Simulation summary

r2SCAN+D4 run on LiC32O4N2H33 (No. 1), (100) face finished: surface energy = 0.12 J/m^2
r2SCAN+SOC run on Cs2PdS2 (No. 36), (010) face, thickness t = 12.5 Å (remark: doubtful: it includes the strain energy of another functional's geometry) finished: surface energy = 0.46 J/m^2
r²SCAN run on Fe2RuBe2Si3 (No. 123), (111) face, treated as non-magnetic finished: surface energy = 2.11 J/m^2
r²SCAN run on Zr4CN3 (No. 123), (110) face, thickness t = 6.9 Å finished: surface energy = 1.57 J/m^2
r²SCAN run on Mn2Pd3CuIn2 (No. 160), (01-15) face finished: surface energy = 1.31 J/m^2
SCAN+rVV10 run on Sc4CoSb (No. 15), (001) face, thickness t = 12.6 Å (remark: doubtful: it includes the strain energy of another functional's geometry) finished: surface energy = 1.52 J/m^2
PBEsol run on Ti2CrCo (Fm-3m), (110) surface, 8.4 Å film finished: surface energy = 2.55 J/m^2
r²SCAN run on Pb2CdSnSe4 (No. 160), (11-20) face, thickness t = 10.5 Å finished: surface energy = 0.32 J/m^2
r²SCAN run on SrAu2Sn2 (P4/nmm), (100) surface, ending in SrAu2Sn2 over SrAu2Sn2 finished: surface energy = 0.68 J/m^2
MACE-MPA-0 (machine-learned potential) run on RhPt3 (No. 139), (100) face, thickness t = 9.7 Å finished: surface energy = 2.06 J/m^2
r²SCAN run on YZr4N6 (No. 63), (154) face finished: surface energy = 1.94 J/m^2
r²SCAN run on Ba3P3N7 (No. 13), (001) face, terminated by Ba over PN finished: surface energy = 1.08 J/m^2
r²SCAN run on Ni2Ge (P-62m), (30-32) surface, no spin finished: surface energy = 1.59 J/m^2
r²SCAN run on CsGaSBr2 (No. 2), (1-20) face finished: surface energy = 0.08 J/m^2
r²SCAN run on BaCa2MgSi2O8 (No. 147), (01-12) face finished: surface energy = 1.14 J/m^2
r2SCAN+U run on CoF2 (P42/mnm), (100) surface, ending in F over Co finished: surface energy = 0.77 J/m^2
r²SCAN run on Mn4Al11 (P-1), (101) surface finished: surface energy = 1.47 J/m^2
r²SCAN run on Ba2Si3O6(TeO3)2 (No. 198), (110) face finished: surface energy = 0.73 J/m^2
BEEF-vdW run on Sc5HfN6 (No. 12), (010) face, thickness t = 9.5 Å (remark: doubtful: it includes the strain energy of another functional's geometry) finished: surface energy = 2.64 J/m^2
HSE06 run on RbCl2 (No. 139), (100) face, thickness t = 9.0 Å finished: surface energy = 0.23 J/m^2
r2SCAN+rVV10 run on InGeTe3 (No. 162), (0001) face finished: surface energy = 0.14 J/m^2
r2SCAN+rVV10 run on CaPdPb (No. 62), (101) face finished: surface energy = 0.87 J/m^2
r2SCAN+SOC run on Au4Cu3 (No. 139), (100) face, thickness t = 5.8 Å (remark: doubtful: it includes the strain energy of another functional's geometry) finished: surface energy = 1.20 J/m^2
r²SCAN run on TaNb3Be4B4 (Pmm2), (013) surface finished: surface energy = 3.58 J/m^2